First-principles data

At the DFT (r2SCAN) level, MnAlSi (Pnma) (at 600 K) shows a median free path of the heat carriers of 12 nm, a median speed of heat-carrying phonons of 4.5 km/s and a κ-weighted median phonon relaxation time of 2.6 ps.
According to hybrid DFT (HSE06), a N-on-O substitution in O4 Sc1 Y1 (Cm, monoclinic) (site 2a at 0.78 0 0.66) has a (+/0) charge transition level above the VBM of 2.08 eV, a (+/0) charge transition level below the CBM of 3.37 eV, a (0/−) charge transition level above the VBM of 2.54 eV and a (0/−) charge transition level below the CBM of 2.91 eV.
At the r2SCAN with HSE06 band edges level, a Mo vacancy defect in tetragonal strontium molybdate (in the growth that favours it most) shows a formation energy in the -6 charge state with the Fermi level at the valence band maximum of 28.98 eV.
According to r2SCAN+rVV10, Ca1 I5 K2 Na1 (Cmc2_1, orthorhombic) has a formation enthalpy of -1.67 eV/atom.
At the DFT (LDA) level, Ca2 Pd1 Pt1 (Fm-3m, cubic) shows a near-Fermi-level density of states (DOS, window half-width ≈ 0.2 eV) of 0.237 states/eV per atom.
At the DFT (r2SCAN) level, Lu1 O4 W1 (Cmmm, orthorhombic) (remark: without LO-TO splitting) shows an ω_max(Γ) of 819 cm^-1.
According to DFT (r2SCAN), C1 Mg1 Mn1 Rh2 (P4/mmm, tetragonal) has a size of the Mn NMR quadrupolar coupling CQ of 97.0 MHz, a frequency of the uppermost Mn NQR line of 29.1 MHz, a main component Vzz of the EFG tensor at Rh of 4.42 ×10²¹ V/m², a Rh quadrupolar asymmetry parameter ηQ of 0.36, a main component Vzz of the EFG tensor at C of -1.20 ×10²¹ V/m² and a C quadrupolar asymmetry parameter ηQ of 0.00.
At the DFT (r2SCAN) level, Al1 Cu1 La1 Zn2 (Imm2, orthorhombic) shows a stiffness coefficient c44 of 53.8 GPa, a stiffness coefficient c55 of 49.5 GPa and a stiffness coefficient c66 of 20.3 GPa.
According to DFT (r2SCAN), K1 Ni1 Pu2 S4 (Cmcm, orthorhombic) has a volume of 23.5 Å³ per atom.
According to r2SCAN shifted to the HSE06 gap+SOC, Ag1 Br6 K1 Te1 (P312, trigonal) has an ordinary refractive index at 589 nm of 2.37 and a refractive index nc at 589 nm of 2.26.
At the r2SCAN+rVV10 level, Hf4 Ru3 Zn1 (P4/mmm, tetragonal) shows a near-Fermi-level density of states (DOS, window half-width ≈ 0.2 eV) of 0.220 states/eV per atom.
At the DFT (r2SCAN) level, Si3 Sr2 Zn1 (Fmmm, orthorhombic) shows a reflectance at 450 nm of 45 %, a reflectance at 550 nm of 31 %, a reflectance at 633 nm of 27 % and a reflectance at 650 nm of 27 %.
At the DFT (r2SCAN) level, H1 Mg1 Pd3 (Pm-3m, cubic) shows an ε2 at 0.5 eV excluding the intraband (Drude) term of 8.9, an ε2 at 0.75 eV excluding the intraband (Drude) term of 12, an ε2 at 1 eV excluding the intraband (Drude) term of 9.8, an ε2 at 1.25 eV excluding the intraband (Drude) term of 20, an ε2 at 1.5 eV excluding the intraband (Drude) term of 19 and an ε2 at 2 eV excluding the intraband (Drude) term of 21.
According to DFT (PBEsol), Cs1 H2 I1 (Pmmn, orthorhombic) (remark: without LO-TO splitting) has an ω_max(Γ) of 4062 cm^-1.
At the r2SCAN+rVV10 level, Au1 Te2 Y1 (R3m, rhombohedral) shows a specific heat cv at 298 K of 0.180 J/(g K).
According to DFT (r2SCAN), Ga2 Ir1 Sr1 (R-3m, rhombohedral) has a Fermi-level density of states of 0.37 per eV per atom.
At the SOGGA level, an O-on-C substitution (site 1 of 2) in C1 N2 Nb2 Ta1 (P3m1, trigonal) (1 in 8) (remark: doubtful: it includes the strain energy of another functional's geometry) shows a substitution energy E_sub of -2.24 eV.
At the GFN1-xTB (tight binding) level, BAl3P3As (Pmm2) shows a θD from elastic constants of 453.7 K.
According to r2SCAN+rVV10, Ga2 Mg1 (R32, rhombohedral) has a theoretical band gap of 0.00 eV.
According to r2SCAN+rVV10, the orthorhombic ThSe2(100)/orthorhombic Ca3SiO(100) interface has an interfacial work of separation of 0.93 J m-2 and a shortest interatomic distance across the interface of 2.87 Å.
According to r2SCAN+rVV10, C16H13NO2 (P-1, triclinic) has a C 2p PDOS per atom integrated over occupied states of 2.8, a centre of gravity of the occupied C 2p states with respect to the top of the valence band of -4.45 eV, a H 1s PDOS per atom integrated over occupied states of 0.7, a centre of gravity of the occupied H 1s states with respect to the top of the valence band of -5.28 eV, an O 2p PDOS per atom integrated over occupied states of 4.7 and a centre of gravity of the occupied O 2p states with respect to the top of the valence band of -3.20 eV.
At the DFT (r2SCAN) level, Ir1 O6 Y1 Zr1 (P-31c, trigonal) shows an electron effective mass mn* (density of states) of 12 m_e, an effective density of states for electrons at T = 300 K of 1.1e+21 cm⁻³, a splitting between the lowest CB and the next like-spin CB of 0.07 eV, a hole effective mass mh* of 6.3 m_e, a hole DOS effective mass of 9.4 m_e and a 300 K effective density of valence-band states NV of 7.3e+20 cm⁻³.
According to HSE03, Cu4 In1 Sc1 (F-43m, cubic) has a near-Fermi-level density of states (DOS, window half-width ≈ 0.2 eV) of 0.082 states/eV per atom.
According to r2SCAN, harmonic, CaAl2O4 (P21/m) has a highest phonon frequency calculated with r2SCAN of 843 cm^-1, a r2SCAN ω_min at q-points doubling the primitive cell (< 0 if imaginary) of 76 cm^-1 and a r2SCAN ratio of the top to the bottom of the first phonon gap (1 if gapless) of 1.